Compound, Space group, Theory, Remark, Volume [Å³ per atom]
tetragonal LiIn2PS2, "I-4m2, #119", vdW-DF-cx, -, 24.1
UNi5Al2, I4/mmm, r2SCAN meta-GGA, doubtful, 13.0
BaPdSnBi, Cmcm, r2SCAN+rVV10, -, 29.0
orthorhombic La2Pt6SnSi, "Pmmn, #59", r2SCAN meta-GGA, -, 20.9
orthorhombic ScHfNi2Al4, "Amm2, #38", r2SCAN meta-GGA, -, 15.5
monoclinic SrCaLa2Ag2Se6, "Pm, #6", r2SCAN meta-GGA, -, 27.3
orthorhombic CaCu3O4, "Cmmm, #65", r2SCAN meta-GGA, -, 12.0
rhombohedral Na3CoSn3S8, "R-3m, #166", r2SCAN meta-GGA, -, 21.6